| formula | space group | theory | result |
|---|---|---|---|
| ordered Hf$_{0.25}$Ti$_{0.75}$P | P3m1 | r²SCAN | energy above hull 7 meV/atom; cohesive energy 5.58 eV/atom; states at Fermi level 0.37 per eV per atom; unenhanced Sommerfeld coefficient 1.74 mJ/(mol K²); density 5.74 g/cm³; formation energy with spin-orbit coupling -1.338 eV/atom |
| Ba$_2$ZnAl$_2$ | Immm | r²SCAN | energy above hull 61 meV/atom; cohesive energy 2.76 eV/atom; states at Fermi level 0.58 per eV per atom; unenhanced Sommerfeld coefficient 6.80 mJ/(mol K²); density 4.04 g/cm³ |
| Ca$_3$Pt$_2$Ga$_9$ | Immm | r²SCAN | energy above hull 35 meV/atom; cohesive energy 3.72 eV/atom; states at Fermi level 0.31 per eV per atom; unenhanced Sommerfeld coefficient 10.4 mJ/(mol K²); density 7.20 g/cm³; formation energy with spin-orbit coupling -0.632 eV/atom |
| Tl$_6$SeS$_2$ | C2/m | r2SCAN+rVV10 | energy above hull 16 meV/atom; cohesive energy 2.96 eV/atom; states at Fermi level 0.016 per eV per atom; unenhanced Sommerfeld coefficient 0.36 mJ/(mol K²); density 8.26 g/cm³; formation energy with spin-orbit coupling -0.337 eV/atom |
| Hf$_2$CrAl$_3$ | P6$_3$/mmc | r²SCAN | energy above hull 0.0 meV/atom; cohesive energy 4.92 eV/atom; states at Fermi level 0.44 per eV per atom; unenhanced Sommerfeld coefficient 6.24 mJ/(mol K²); density 7.90 g/cm³; formation energy with spin-orbit coupling -0.419 eV/atom |
| Na$_5$Pu$_3$O$_{12}$ | P$\bar{6}$2m | r²SCAN | energy above hull 26 meV/atom; cohesive energy 4.87 eV/atom; states at Fermi level 0.22 per eV per atom; unenhanced Sommerfeld coefficient 10.2 mJ/(mol K²); density 6.33 g/cm³; formation energy with spin-orbit coupling -2.488 eV/atom |
| La$_4$CuGa$_{12}$ | Im$\bar{3}$m | r²SCAN | energy above hull 127 meV/atom; cohesive energy 3.69 eV/atom; states at Fermi level 0.35 per eV per atom; unenhanced Sommerfeld coefficient 14.3 mJ/(mol K²); density 6.84 g/cm³ |
| ZrRh$_6$In$_5$ | Cmmm | r²SCAN | energy above hull 0.0 meV/atom; cohesive energy 4.83 eV/atom; states at Fermi level 0.30 per eV per atom; unenhanced Sommerfeld coefficient 8.4 mJ/(mol K²); density 10.69 g/cm³ |
| Sr$_2$Zn$_5$Ga$_3$ | P$\bar{4}$m2 | r²SCAN | energy above hull 45 meV/atom; cohesive energy 2.30 eV/atom; states at Fermi level 0.43 per eV per atom; unenhanced Sommerfeld coefficient 10.1 mJ/(mol K²); density 5.86 g/cm³ |
| Sr$_{16}$Fe$_{16}$O$_{43}$ | P$\bar{1}$ | r2SCAN+U | energy above hull 41 meV/atom; states at Fermi level 0.02 per eV per atom; unenhanced Sommerfeld coefficient 3.8 mJ/(mol K²); density 5.26 g/cm³ |
| Sr3PdZn3 | C2/m | r²SCAN | energy above hull 13 meV/atom; cohesive energy 2.34 eV/atom; states at Fermi level 0.61 per eV per atom; unenhanced Sommerfeld coefficient 10.01 mJ/(mol K²); density 4.88 g/cm³ |
| V$_2$Co$_3$B$_2$ | Cmmm | r²SCAN | energy above hull 86 meV/atom; cohesive energy 5.57 eV/atom; states at Fermi level 0.55 per eV per atom; unenhanced Sommerfeld coefficient 9.10 mJ/(mol K²); density 7.28 g/cm³ |
| TaCoRuCu | Pmmm | r²SCAN | energy above hull 89 meV/atom; cohesive energy 5.84 eV/atom; states at Fermi level 0.41 per eV per atom; unenhanced Sommerfeld coefficient 3.84 mJ/(mol K²); density 12.65 g/cm³; formation energy with spin-orbit coupling -0.129 eV/atom |
| Y$_3$Mn$_3$S$_8$ | R$\bar{3}$m | r²SCAN | energy above hull 67 meV/atom; cohesive energy 4.97 eV/atom; states at Fermi level 0.19 per eV per atom; unenhanced Sommerfeld coefficient 6.2 mJ/(mol K²); density 3.54 g/cm³ |
| Y$_2$Ni$_2$Pt$_5$Ga | P4/mbm | r²SCAN | energy above hull 30 meV/atom; cohesive energy 5.75 eV/atom; states at Fermi level 0.60 per eV per atom; unenhanced Sommerfeld coefficient 14.1 mJ/(mol K²); density 13.64 g/cm³; formation energy with spin-orbit coupling -0.849 eV/atom |
| YbPd$_2$Si | Pnma | r²SCAN | energy above hull 0.0 meV/atom; cohesive energy 4.65 eV/atom; states at Fermi level 1.39 per eV per atom; unenhanced Sommerfeld coefficient 13.12 mJ/(mol K²); density 9.90 g/cm³; formation energy with spin-orbit coupling -0.939 eV/atom |